Calculated properties

With r2SCAN with HSE06 band edges, we obtain for the H self-interstitial (H(i)) in LiCl·H2O in Cmcm (Δμ at the growth limit of lowest defect ΔH_f) a formation energy with the Fermi level at midgap of 2.06 eV. Calculations on N on O's site in pseudowollastonite-type BaGeO3 in C2/c (site 8f at 0.11 0.31 0.75, in the growth that favours it most) with r2SCAN with HSE06 band edges (remark: further charges may be stable) yield a formation energy with the Fermi level at midgap of 2.53 eV. With r2SCAN+rVV10 with HSE06 band edges, we obtain for substitutional Tb on the Sr site (Tb(Sr)) in Al2SrSe4 in Cccm (Δμ at the growth limit of lowest defect ΔH_f) a formation energy with the Fermi level at midgap of 0.41 eV. Calculations on substitutional As on the Te site (As(Te)) in CaTe2 in Pa-3 (Δμ at the growth limit of lowest defect ΔH_f) with r2SCAN+rVV10 with HSE06 band edges yield a formation energy with the Fermi level at midgap of 1.58 eV. With r2SCAN+rVV10 with HSE06 band edges, we obtain for substitutional Sb on the Sn site (Sb(Sn)) in SnBeAg2Se4 in I-4 (Δμ at the growth limit of lowest defect ΔH_f) a formation energy with the Fermi level at midgap of 0.75 eV. With r2SCAN with HSE06 band edges, we obtain for Rb vacancy in RbNa2BO3 in Pmmn (in the growth that favours it most) (remark: further charges may be stable) a formation energy with the Fermi level at midgap of -0.27 eV. With r2SCAN with HSE06 band edges, we obtain for substitutional Eu on the Li site (Eu(Li)) in Li8N2Te in I41md (8b (0 0.15 0.18), allowed μ_i giving the lowest defect E_form) a formation energy with the Fermi level at midgap of 1.53 eV. Calculations on substitutional F on the O site (F(O)) in Bi2WO10Te2 in C2/c (8f site at (0.22, -0.0, 0.45), most favorable growth conditions for the defect) with r2SCAN+rVV10 with HSE06 band edges yield a formation energy with the Fermi level at midgap of 0.21 eV.